Calculated properties

According to SOGGA, trigonal Ba2Ag in P-3m1, trigonal has a unit cell volume of 144.3 Å³ and a number of formula units Z of 1. At the HSE06 level, cubic CsTaF6 (cesium hexafluorotantalate(V)) in Fm-3m, cubic shows a unit cell volume (32 atoms) of 955.3 Å³ and a volume per atom of 29.85 Å³. According to r²SCAN+rVV10, monoclinic Sr2Pd2Ag in C2/m, monoclinic has a unit-cell volume (Z = 2) of 239.7 Å³ and a volume per atom of 23.97 Å³. At the r2SCAN level, triclinic NaGe28MoTe6Se24 in P1, triclinic shows a cell volume V of 1482 Å³ and a number of formula units Z of 1. According to PBEsol, rhombohedral In2PbZnCl6 in R-3, rhombohedral has a unit cell volume (hexagonal axes) of 819.5 Å³ and a number of formula units Z of 3. At the HSE06 level, cubic Ga4BiSb3 in P-43m, cubic shows a volume of the unit cell (8 atoms) of 237.3 Å³. According to r2SCAN, tetragonal Fr5HCl4 in I4/m, tetragonal has a volume of the conventional unit cell of 880.1 Å³ and a number of atoms in the cell of 20. According to PET-OMat-S+D3(BJ) (machine-learned potential), monoclinic HfZr3Si2N8 in Pm, monoclinic has a cell volume V of 199.6 Å³, a number of formula units Z of 1 and a volume per atom of 14.26 Å³.